- TaSbRh$_{6}$ in P4/mmm, uniaxial strain ε = -3.6% along [110]: HSE06 hybrid DFT computed energy gap 0.00 eV
- NaAg$_{2}$GeF$_{8}$ in P2/m: r2SCAN+rVV10 E$_{hull}$ 57 meV/atom, atomisation energy per atom 3.72 eV/atom, mass density 4.61 g/cm3
- Hf$_{5}$NbC$_{5}$ in C2/m: r2SCAN meta-GGA unscreened Drude plasma energy 3.70 eV, minimum unscreened plasma energy over polarizations 3.50 eV, lowest plasmon energy 21.59 eV, α$_{s}$ (opaque sample) 50 %, T$_{vis}$ of a 10 nm film 29 %, energy width ΔE of the hyperbolic window 0.00 eV
- Ga$_{4}$SnSb$_{2}$Te in I$\bar{4}$, temperature: 900, bands: hse06, carriers: electrons, doping: 19: r2SCAN's bands fitted to HSE06's (with spin-orbit coupling) HSE06+SOC band gap of the bands used 0.52 eV
- Ag$_{2}$SnTe$_{2}$S in Cmc2$_{1}$, Ag vacancy (V$_{Ag}$): HSE06 hybrid DFT (−/0) charge transition level above the VBM 0.07 eV, (−/0) charge transition level below the CBM 0.52 eV
- NbCoCu$_{4}$ in F$\bar{4}$3m: MACE-MPA-0 (machine-learned potential) enthalpy of formation 0.10 eV/atom
- BaCdSbF in P4/nmm: HSE06 with spin–orbit coupling S$_{a}$ (undoped, 600 K) -225 uV/K, S$_{a}$ (undoped, 900 K) -171 uV/K, Seebeck coefficient S$_{c}$ of the undoped material at 600 K -625 uV/K, Seebeck coefficient S$_{c}$ of the undoped material at 900 K -423 uV/K
- In4Al2NSbAs4 in Pm, +1% uniaxial strain along [100]: r2SCAN meta-GGA lowest optical-branch frequency at the BZ center (negative for an imaginary mode) 36.71 cm⁻¹
- HoPd2Si2 (holmium palladium silicide) in I4/mmm: r2SCAN meta-GGA imaginary part of the interband dielectric function at 0.5 eV 34, imaginary part of the interband dielectric function at 0.75 eV 35, imaginary part of the interband dielectric function at 1 eV 31, imaginary part of the interband dielectric function at 1.25 eV 20, imaginary part of the interband dielectric function at 1.5 eV 14, imaginary part of the interband dielectric function at 2 eV 11
- InGa3P2As2 in Cm: DFT (PBEsol) computed energy gap 0.61 eV
- CoIr3 in Imm2: r2SCAN meta-GGA average Bader volume of Co 9.6 Å³, average Bader volume of Ir 14.9 Å³
- InAl$_{2}$Sb$_{3}$ in Imm2: DFT (PBEsol) (remark: without LO-TO splitting) highest phonon wavenumber at q = 0 (without LO–TO splitting) 307 cm⁻¹
- Y2Cu6Ga in P-3m1: r2SCAN meta-GGA bulk elastic modulus 106 GPa
- TiRuRh$_{6}$ in P4/mmm: r2SCAN meta-GGA unsigned quadrupole coupling constant (QCC) of Ru 22.4 MHz, frequency of the uppermost Ru NQR line 6.72 MHz
- Pb$_{7}$TeBr$_{12}$ in R$\bar{3}$: r2SCAN+rVV10 average Bader volume of Pb 25.7 Å³, average Bader volume of Te 39.8 Å³, average Bader volume of Br 42.1 Å³
- BiOI(001) (P4/nmm)/HfSiO$_{4}$(110) (I4$_{1}$/amd) interface: r2SCAN+rVV10 with HSE06 band edges E$_{v}$(film) - E$_{v}$(substrate) 2.61 eV
- Zn$_{2}$NF (zinc nitride fluoride) in I4$_{1}$/amd: PET-MAD-S 1.6 (machine-learned potential) atomic volume 11.0 A^3/atom
- Xe(111) (Fm$\bar{3}$m)/Si$_{3}$N$_{4}$(10$\bar{1}$0) (P6$_{3}$/m) interface: r2SCAN+rVV10 with HSE06 band edges E$_{v}$(film) - E$_{v}$(substrate) -0.816 eV, E$_{c}$(film) - E$_{c}$(substrate) 0.363 eV
- Y$_{3}$Ni$_{2}$Pd in P4/mmm: r2SCAN meta-GGA unscreened Drude plasma energy 5.82 eV, lowest plasmon energy 10.51 eV, LSPR quality factor −ε′/ε″ (λ = 633 nm) 0.31, α$_{s}$ (opaque sample) 41 %, T$_{vis}$ of a 10 nm film 41 %, energy width ΔE of the hyperbolic window 0.00 eV
- LiBa$_{2}$Al(CN$_{2}$)$_{4}$ in P2$_{1}$2$_{1}$2$_{1}$: r2SCAN meta-GGA effective mass of electrons along the crystallographic a axis 1.3 m0, effective mass of electrons along the crystallographic b axis 1.9 m0, effective electron mass in the c direction 11 m0
- BaBi$_{2}$O$_{6}$ in Fddd, (011) face, O-terminated, with O and Bi beneath: r2SCAN meta-GGA E$_{surf}$ 0.65 J m⁻²
- Zr$_{6}$CoGe$_{2}$ in P$\bar{6}$2m: r2SCAN meta-GGA d ln M/d ln V 12.5, bulk modulus 122 GPa
- Cu$_{4}$AgAl in C2/m: DFT (PBEsol) enthalpy of formation -0.07 eV/atom
- SrPtGe in P2$_{1}$3: HSE06 with spin–orbit coupling intrinsic Seebeck coefficient at room temperature with DOS scattering -1 uV/K, intrinsic Seebeck coefficient at 600 K with DOS scattering 0 uV/K, intrinsic Seebeck coefficient at 900 K with DOS scattering 1 uV/K